formula, symmetry, functional, result
C6H10INPbS2, P-1, rVV10, cell volume V (Z = 2) 519.9 Å³
CIn2S, P-4m2, PET-OMat-S (machine-learned potential), cell volume V (Z = 1) 85.31 Å³
Mg4RhCd, P4/mmm, r2SCAN meta-GGA, cell volume V 113.5 Å³; number of atoms in the cell 6
BBiO3Ra3, R3m, r2SCAN+rVV10, "cell volume V (hexagonal axes, 24 atoms) 638.2 Å³"
Li2CdGeS4, I-42m, PET-MAD-S 1.6 (machine-learned potential), cell volume V (Z = 2) 338.4 Å³; volume per atom 21.15 Å³
Be3Cd3S5Se, Cm, PET-OMat-S (machine-learned potential), cell volume V (24 atoms) 490.6 Å³; volume per atom 20.44 Å³
Ga5In3Se8, Cm, PET-OMAD-S+D3(BJ) (machine-learned potential), cell volume V 787.6 Å³; number of formula units Z 2
MgCdZn2O4, Amm2, MACE-MPA-0 (machine-learned potential), cell volume V 225.1 Å³; number of atoms in the cell 16
NaVSi2O6, C2/c, revPBE, cell volume V 452.0 Å³; number of formula units Z 4
GaIr2Ti, I4/mmm, DFT-LDA, cell volume V (8 atoms) 110.8 Å³; volume per atom 13.85 Å³
TiMo3S8, P-6m2, r2SCAN+rVV10, cell volume V (12 atoms) 220.1 Å³
C6H16Cu2N2O12, P-1, rev-vdW-DF2, cell volume V 352.1 Å³; number of formula units Z 1
SrRh2P2, I4/mmm, r2SCAN meta-GGA, cell volume V (Z = 2) 184.5 Å³
MoNb2Zr, P4/mmm, HSE06 hybrid DFT, cell volume V 73.68 Å³; number of atoms in the cell 4
Ag2InTa, P2/m, BEEF-vdW, cell volume V (4 atoms) 77.68 Å³
Ba2O6TiZr, Fm-3m, GGA-PBEsol, cell volume V 544.6 Å³; number of formula units Z 4